Calculated properties

When AlP (space group P-6m2, no. 187) is calculated with r2SCAN, the unit cell volume (Z = 1) is 33.13 Å³.

We ran r2SCAN+rVV10 on SrY2Ga2O7 (space group I4/mmm) and found that its unit cell volume (Z = 2) is 292.8 Å³ and its volume per atom is 12.20 Å³.